We ran the study of adsorption in HSE06+D4 (starting from r2SCAN's structures) on YHfAu5(001) (space group P4/nmm) and found that its O* adsorption energy ΔE_ads (hybrid DFT, HSE06+D4) is 2.69 eV.
When a Ni dopant on a Ga site (Ni_Ga) in Ga5As3S3 (space group Pmm2) (Wyck. 1a, frac. coords. 0 0 0) is calculated with r2SCAN with HSE06 band edges, the 0–0 transition energy for electron capture starting from charge state 0 is 1.23 eV, the Franck-Condon shift d_FC for capture of an electron by a center of charge 0 is 0.22 eV, the average phonon energy for electron capture in charge state 0 is 23 meV, the lower bound on the Huang–Rhys factor S for electron capture in charge state 0 is 9.5, the classical activation energy for non-radiative electron capture by a centre of charge 0 is 1.18 eV and the PL band maximum ħω_max for radiative capture of a CBM electron in charge state 0 is 1.01 eV.
When Ag3Mg2BiO6 (space group C2/m) is calculated with PBEsol, the cell volume per atom is 13.5 A^3/atom.
When CaAgW2O8 (space group P-1) is calculated with HSE06, the magnitude of the largest Ag magnetic moment within atomic spheres is 0.49 μ_B.